{"formula": "hexagonal magnesium imide", "sg": "P6/m", "case": "carbon at the nitrogen position, Wyckoff position 6k (0.08, 0.35, 0.5), in equilibrium with the host's decomposition products", "xc": "r²SCAN with HSE06 band edges", "formation energy E_f of the defect with charge +3 for a Fermi level at the top of the valence band [eV]": -0.23, "formation energy E_f of the defect with charge +2 for a Fermi level at the top of the valence band [eV]": -0.03, "formation energy E_f of the defect with charge 0 for a Fermi level at the top of the valence band [eV]": 2.99, "formation energy E_f of the defect with charge -1 for a Fermi level at the top of the valence band [eV]": 5.58}
{"formula": "orthorhombic ScHf₂NiIr₂Al₃", "sg": "Amm2", "xc": "r2SCAN", "real dielectric function ε1(633 nm)": 1.0, "optical dielectric constant (imaginary part, 633 nm)": 18}
{"formula": "Im-3m Nb(100) on R-3m MgCN2(01-12)", "xc": "r²SCAN+rVV10", "remark": "this method failed a lab check: work of separation", "ideal work of separation [J m-2]": 1.67}
{"formula": "tetragonal Hg₃SeTe₂", "sg": "I-4m2", "xc": "BLYP", "lowest optical-branch frequency at the BZ center (negative for an imaginary mode) [cm-1]": 19.03}
{"formula": "orthorhombic Sm₂Ni₃Si₅", "sg": "Ibam", "xc": "r2SCAN", "bare plasma frequency ωpl [eV]": 3.26, "RMS Fermi velocity [×10⁵ m/s]": 5.18, "figure of merit ρ0λ [×10⁻¹⁶ Ω m²]": 25.7, "ħω_p,min [eV]": 2.55, "maximum plasma frequency [eV]": 3.65, "ρ × λ (best axis) [×10⁻¹⁶ Ω m²]": 20.7}
{"formula": "corundum-type Mg₄Ta₂O₉", "sg": "P-3c1", "case": "antisite tantalum on the magnesium sublattice, Wyckoff 4d, x = 1/3, y = 2/3, z = 0.31, chemical potentials most favourable to this defect", "xc": "r²SCAN with HSE06 band edges", "formation energy E_f of the defect with charge -3 for a Fermi level at the top of the valence band [eV]": 19.36}
{"formula": "monoclinic Pb₃Sn₂ZnS₆", "sg": "C2/m", "xc": "PET-OMAD-S (machine-learned potential)", "lowest optical-branch frequency at the BZ center (negative for an imaginary mode) [cm-1]": -90.97}
{"formula": "Mg3N2", "sg": "Ia-3", "case": "interstitial Mg, in the growth that favours it most", "xc": "r²SCAN with HSE06 band edges", "remark": "further charges may be stable", "formation energy E_f of the defect with charge +2 for a Fermi level at the top of the valence band [eV]": -2.35, "formation energy E_f of the defect with charge +1 for a Fermi level at the top of the valence band [eV]": 0.27, "formation energy E_f of the defect with charge 0 for a Fermi level at the top of the valence band [eV]": 2.99}